Within HSE, MnFe$_{5}$CoGe (#10) (P2/m ordering, 32% unlike pairs) (remark: doubtful: it includes the strain energy of another functional's geometry) is found to have a total energy with respect to the Pm-ordered phase of -51.52 meV/atom.